Simulation summary

According to r²SCAN with spin–orbit coupling, n-type carriers in Ba2Si5N8 (space group Pmn21) has a largest ratio of power factor to scattering time at 900 K of 34 ×10¹⁰ W/(m K² s).
According to r2SCAN meta-GGA, the (10-10) face of Ti3Ir2NiGa3 (space group P-62m) (thickness t = 18.4 Å) has a surface energy σ of 2.5 J m⁻².
At the optB86b-vdW level, CsBi4Te6 (space group C2/m) shows an E_f of -0.4 eV per atom.
According to r2SCAN meta-GGA, LiO2 (space group Pnnm) has a N(E) within ~0.2 eV of EF of 0.536 states/eV per atom.
According to r²SCAN+U, EuAg2Si2 (space group I4/mmm) has an average spin moment ms per Eu site including the moments it induces of 7.02 μ_B.
According to r2SCAN meta-GGA, ZrTi2Ni2Pd2As4 (space group Pm) has a resistivity–mean free path product along the worst axis of 232 ×10⁻¹⁶ Ω m².
According to r²SCAN+rVV10, CrIrTe4 (space group C2/m) has a N(EF) of 0.52 per eV per atom.
According to HSE06 hybrid DFT, KPuTiO5 (space group C2/c) has a calculated minimum direct band gap of 2.51 eV.
At the PET-OMat (a learned potential that was trained on PBE), at its own relaxed structure and not DFT's level, TaCl5 (space group C2/m) shows an E_f of -1.4 eV per atom. Experiment gives it a formation enthalpy of -205.05 kcal/mol, or -1.482 eV/atom (298 K, chlorination calorimetry).
At the DFT (PBEsol) level, TiAlO3 (space group R-3) (constrained to the TiRuO3 lattice) shows a frequency of the lowest Γ-point optical mode (negative values denote imaginary frequencies) of 179.5 cm⁻¹.
According to r2SCAN meta-GGA, La2OSeF2 (space group R-3m) (600 K) has a median free path of the heat carriers of 7.8 nm, a median speed of heat-carrying phonons of 2.4 km/s and a thermal-conductivity-weighted median phonon lifetime of 3.3 ps.
According to r2SCAN meta-GGA, TiRhCuGa (space group F-43m) has a C11 of 201 GPa, a C12 of 170 GPa and a C44 of 81.5 GPa.
According to HSE06 with spin–orbit coupling, holes in SrTa2O3(PO4)2 (space group R-3m) has a Seebeck coefficient S at T = 900 K and doping concentration 1e+18 cm⁻³ of 823 μV/K, a Seebeck coefficient S at T = 900 K and doping concentration 1e+19 cm⁻³ of 625 μV/K, a Seebeck coefficient S at T = 900 K and doping concentration 1e+20 cm⁻³ of 426 μV/K and a Seebeck coefficient S at T = 900 K and doping concentration 1e+21 cm⁻³ of 228 μV/K.
According to r²SCAN+rVV10 shifted to the HSE06 gap, KCdPS4 (space group P21/m) has a n(589 nm) at 29° from c of 2.23, an index of refraction for b-polarized light (589 nm) of 2.26 and a 589 nm refractive index along an indicatrix axis inclined at 12° to a of 2.36.
According to r2SCAN meta-GGA, Mg2Au3Ga (space group P-3m1) has a Fermi-level DOS including spin-orbit effects of 0.26 per eV per atom.
According to r2SCAN meta-GGA, CsCuZnSe2 (space group Cmme) has an E_f of -0.9 eV per atom.